Calculated properties

MgZnSn$_{2}$As$_{4}$ (No. 82), biaxially strained by +1% in the (100) plane
functional: r2SCAN meta-GGA
lowest zone-center optical phonon frequency (negative if imaginary): 65.93 cm^-1

A15 V$_{3}$Al, $\mathrm{Ti_{Al}}$ defect, substituted fraction x = 1/8
functional: SOGGA
remark: doubtful
total spin moment m$_{s}$ of the cell: 0.001 Bohr magnetons

hexagonal Si$_{3}$N$_{4}$(0001) deposited on SnSe$_{2}$(0001)
functional: r²SCAN+rVV10
W$_{sep}$: 0.99 J/m2
shortest distance across the interface: 1.93 angstrom
interfacial dipole energy: 0.07 eV

Ba2FeScO5 (P21/m), at 600 K
functional: r²SCAN+U
cubic-to-harmonic force ratio in percent at classical thermal displacements: 24
100 × τ$_{4ph}$⁻¹/τ$_{total}$⁻¹ for heat-carrying modes: 17
coherences' conductivity κ$_{C}$ as a percentage of total lattice thermal conductivity: 37

SrPdCuSb$_{2}$ (No. 129)
functional: r2SCAN meta-GGA
reflectance (λ = 450 nm): 32 %
reflectance (λ = 550 nm): 35 %
reflectance (λ = 633 nm): 56 %
reflectance (λ = 650 nm): 57 %

2H-GdI$_{2}$
functional: r²SCAN+rVV10 shifted to the HSE06 gap
static refractive index n(0): 2.46
electronic part of the relative permittivity (ε$_{el}$): 6.04
refractive index n (λ = 589 nm): 2.90
double refraction at long wavelengths: 0.315
Δn at 589 nm: 0.779
direct absorption onset at α = 1 μm⁻¹: 2.28 eV

CsNiPaS3 (P21/m)
functional: r²SCAN+rVV10
formation enthalpy: -1.50 eV atom⁻¹

NiIn$_{2}$SnO$_{6}$ (No. 146)
functional: r²SCAN+U
gravimetric heat capacity at constant volume (298 K): 0.387 J g⁻¹ K⁻¹

CaF2-type NiSi$_{2}$, ε$_{biax}$ = +2% in the (001) plane, all other strains zero
functional: DFT (PBEsol)
remark: without LO-TO splitting
highest optical phonon frequency at Γ: 320 cm^-1

Sr2GaAlSe5 (Cmc21), at 300 K
functional: r²SCAN+rVV10
median velocity of phonons carrying heat along the worst-conducting direction: 1.5 km/s
median τ$_{ph}$ (heat carriers, lowest-κ direction): 9.4 ps

LiCaTiF$_{6}$ (No. 9)
functional: r²SCAN+U
width of the fully spin-polarized energy window below the VBM: 4.53 eV
onset of opposite-spin states above the bottom of the conduction band: 0.65 eV

BaLa$_{2}$SnO$_{6}$ (No. 146)
functional: HSE06+BSE
remark: doubtful
E$_{B}$ of the lowest-lying direct exciton: 0.490 eV
refractive index at λ = 589 nm from the Bethe–Salpeter equation: 2.075

Au5In4Sn (I4/m)
functional: r2SCAN meta-GGA
imaginary part of the dielectric constant due to interband transitions at 3 eV: 4.5
imaginary part of the dielectric constant due to interband transitions at 5 eV: 3.5

Ta$_{12}$WO$_{33}$ (No. 5), hole-type charge carriers
functional: HSE06 + SOC
remark: The holes are so heavy that they may hop rather than move in bands, which the calculation assumes
thermoelectric power at 600 K and a carrier density of 1e+18 cm⁻³: 723 μV K⁻¹
thermoelectric power at 600 K and a carrier density of 1e+19 cm⁻³: 524 μV K⁻¹
thermoelectric power at 600 K and a carrier density of 1e+20 cm⁻³: 323 μV K⁻¹
thermoelectric power at 600 K and a carrier density of 1e+21 cm⁻³: 91 μV K⁻¹

Sn$_{2}$C$_{3}$ (No. 74)
functional: HSE06+D3(BJ)
remark: doubtful: it relaxed to a cell whose proportions differ from the given one's by over 8%
D(E) averaged from about 0.2 eV below to about 0.2 eV above E$_{F}$: 0.265 states/eV per atom

Zn$_{2}$TeSe (No. 122), hole-type charge carriers
functional: r²SCAN + SOC
thermoelectric power at 900 K and a carrier density of 1e+18 cm⁻³: 644 μV K⁻¹
thermoelectric power at 900 K and a carrier density of 1e+19 cm⁻³: 447 μV K⁻¹
thermoelectric power at 900 K and a carrier density of 1e+20 cm⁻³: 257 μV K⁻¹
thermoelectric power at 900 K and a carrier density of 1e+21 cm⁻³: 106 μV K⁻¹

VFeSb(100) contacted by TiN(100)
functional: r²SCAN+rVV10 with HSE06 band edges
remark: this method failed a lab check: a barrier's change between two metals on one substrate
n-type SBH: 0.722 eV
p-type SBH: 0.722 eV

Sc$_{4}$HfRu$_{5}$ (No. 123)
functional: r2SCAN meta-GGA
imaginary part of the dielectric constant due to interband transitions at 0.5 eV: 34
imaginary part of the dielectric constant due to interband transitions at 0.75 eV: 12
imaginary part of the dielectric constant due to interband transitions at 1 eV: 4.4
imaginary part of the dielectric constant due to interband transitions at 1.25 eV: 2.7
imaginary part of the dielectric constant due to interband transitions at 1.5 eV: 6.8
imaginary part of the dielectric constant due to interband transitions at 2 eV: 11

SrMn$_{4}$(PO$_{4}$)$_{6}$ (No. 148)
functional: HSE06 hybrid DFT
calculated band gap: 3.26 eV

Ag4SnBi (P4/mmm)
functional: PET-OMat-S (machine-learned potential)
remark: without LO-TO splitting
highest optical phonon frequency at Γ: 129 cm^-1

La4P2TeS (P2/m)
functional: r²SCAN+rVV10
DOS at the Fermi level (SOC included): 0.41 per eV per atom

A15 V$_{3}$Pd
functional: r2SCAN meta-GGA
CIELAB lightness L*: 86
a* coordinate in CIELAB color space: -2
b* value: 7
C*$_{ab}$: 7

IrPdSb (No. 11)
functional: r2SCAN meta-GGA
real dielectric function ε$_{1}$(633 nm): 7.4
imaginary permittivity ε″ at 633 nm: 27

CuB4O7 (Cmcm, No. 63)
functional: r2SCAN meta-GGA
average on-site harmonic force constant for copper: 222 N/m
average on-site harmonic force constant for boron: 499 N/m
average on-site harmonic force constant for oxygen: 432 N/m

HfRhIrPt (No. 47)
functional: r2SCAN meta-GGA
elastic modulus c$_{11}$: 410 GPa
elastic modulus c$_{12}$: 201 GPa
elastic modulus c$_{13}$: 189 GPa
elastic modulus c$_{22}$: 421 GPa
elastic modulus c$_{23}$: 180 GPa
elastic modulus c$_{33}$: 425 GPa

Sc$_{3}$RuPt$_{2}$Ge$_{3}$ (No. 38)
functional: r2SCAN meta-GGA
real dielectric function ε$_{1}$(633 nm): 6.6
imaginary permittivity ε″ at 633 nm: 15

SrSc2S4 (Pnma)
functional: r2SCAN meta-GGA
average partial charge on strontium by Bader partitioning: 1.54 e
average partial charge on scandium by Bader partitioning: 1.89 e
average partial charge on sulfur by Bader partitioning: -1.33 e

CaPdAuGa$_{2}$ (No. 119)
functional: PET-OMat-S (machine-learned potential)
shear modulus (VRH average): 9.41 GPa
isotropic Young's modulus in the Voigt–Reuss–Hill (VRH) scheme: 26.93 GPa
elastic stiffness constant C$_{11}$: 92.54 GPa
elastic stiffness constant C$_{12}$: 40.87 GPa
elastic stiffness constant C$_{13}$: 75.92 GPa
elastic stiffness constant C$_{33}$: 92.85 GPa

YRu4Sn6 (I-42m)
functional: r2SCAN meta-GGA
Y c-axis RMS displacement at 298 K: 0.116 angstrom
r.m.s. amplitude of thermal vibration of Y transverse to the c-axis at T = 298 K: 0.117 angstrom
Ru c-axis RMS displacement at 298 K: 0.063 angstrom
r.m.s. amplitude of thermal vibration of Ru transverse to the c-axis at T = 298 K: 0.070 angstrom
Sn c-axis RMS displacement at 298 K: 0.079 angstrom
r.m.s. amplitude of thermal vibration of Sn transverse to the c-axis at T = 298 K: 0.082 angstrom

Th$_{3}$In$_{5}$ (No. 63), (111) face, outermost layer Th, subsurface Th and 3 In
functional: r2SCAN meta-GGA
perpendicular relaxation of the outermost thorium atoms away from the slab's central plane: -0.26 angstrom

K$_{2}$TlWBr$_{8}$ (No. 2)
functional: r²SCAN+U+rVV10 shifted to the HSE06 gap
589 nm refractive index for polarization 35° off the c-axis: 1.88
refractive index at 589 nm in a direction 43° from the a axis: 1.99
589 nm refractive index along an indicatrix axis inclined at 37° to b: 2.34

CsCu3S2 (P-3m1)
functional: DFT (PBEsol)
calculated minimum direct band gap: 1.645 eV